First-principles data

Within GGA-PBE, cubic Sr2TaSnO6 [Fm-3m, no. 225] is found to have a cell volume V of 589.8 Å³ and a number of atoms in the cell of 40. Within HISS, monoclinic Mg2PbHg3Se3Te3 [Cm, no. 8] is found to have a conventional cell volume (24 atoms) of 768.7 Å³ and a volume per atom of 32.03 Å³. Within r²SCAN, monoclinic InGa3N3As [Cm, no. 8] is found to have a volume of the conventional unit cell (16 atoms) of 235.1 Å³. cubic Tl2ReCl6 [Fm-3m, no. 225] was studied in GGA-PBEsol (remark: not the ground state), where its unit cell volume (Z = 4) equals 923.2 Å³. Within GGA-PBEsol, tetragonal Cs2PbSnCl6 [P4/mmm, no. 123] is found to have a unit cell volume of 355.7 Å³ and a number of atoms in the cell of 10. tetragonal Ti2Si [I4/mcm, no. 140] was studied in GGA-PBEsol, where its unit cell volume (12 atoms) equals 181.6 Å³. MoSTe [P-3m1] was studied in PBE+D3(BJ), where its volume of the conventional unit cell equals 123.4 Å³ and its number of atoms in the cell equals 6. BeGeP2 [Fdd2] was studied in LDA, where its volume of the unit cell (32 atoms) equals 542.6 Å³ and its volume per atom equals 16.96 Å³. rhombohedral SrPbLu2O6 [R3, no. 146] was studied in r²SCAN, where its unit cell volume (hexagonal axes, Z = 3) equals 438.3 Å³ and its volume per atom equals 14.61 Å³. Within GFN1-xTB (tight binding), tetragonal Ga2AlAs3 [I-4m2, no. 119] is found to have a volume of the unit cell of 278.6 Å³ and a number of formula units Z of 2. Within GGA-PBEsol, tetragonal Co4NiGe10 [I4/mmm, no. 139] is found to have a cell volume V (Z = 2) of 438.7 Å³ and a volume per atom of 14.62 Å³. elpasolite Cs2NaYBr6 was studied in PET-OMAD-S (machine-learned potential), where its volume of the unit cell equals 1414 Å³ and its number of formula units Z equals 4. Within r²SCAN, Na4Ag2O [P4/nmm] is found to have a unit cell volume (Z = 2) of 249.3 Å³. monoclinic Sr2Sn4SbAs3 [Cm, no. 8] was studied in PET-OMAD-S (machine-learned potential), where its unit cell volume equals 563.4 Å³ and its number of formula units Z equals 2. Within r²SCAN, trigonal YCu3P2 [P-3m1, no. 164] is found to have a volume of the conventional unit cell of 89.34 Å³ and a number of atoms in the cell of 6. hexagonal CaZnSi [P63/mmc, no. 194] was studied in GGA-PBEsol, where its volume of the conventional unit cell equals 122.3 Å³ and its number of atoms in the cell equals 6. Within r²SCAN+rVV10, monoclinic K2AuAsS4 [P21/m, no. 11] is found to have a volume of the unit cell (16 atoms) of 419.0 Å³. cubic Cr6Fe6C [Fd-3m, no. 227] was studied in GGA-PBE, where its volume of the conventional unit cell (Z = 8) equals 1125 Å³. Within MACE-MPA-0+D3(BJ) (machine-learned potential), cuprite (Cu2O) is found to have a cell volume (Z = 2) of 76.59 Å³ and a volume per atom of 12.77 Å³. Within SevenNet-l3i5 (machine-learned potential), tetragonal ZrNbO4 [P4/mmm, no. 123] is found to have a unit cell volume (6 atoms) of 66.57 Å³. rhombohedral Sr2ICl3 [R3m, no. 160] was studied in r²SCAN+rVV10, where its unit-cell volume (hexagonal axes) equals 581.0 Å³ and its number of atoms in the cell equals 18. Within GGA-PBEsol, Sr2HfZrO6 [I4/m] is found to have a unit cell volume of 272.0 Å³ and a number of formula units Z of 2. Within HSE06, orthorhombic ZrO2 [Pnma, no. 62] is found to have a unit cell volume of 173.0 Å³ and a number of formula units Z of 4. Within rMS-RPBEl, tetragonal Rb2KIrCl6 [I4/m, no. 87] is found to have a conventional cell volume of 650.9 Å³ and a number of formula units Z of 2.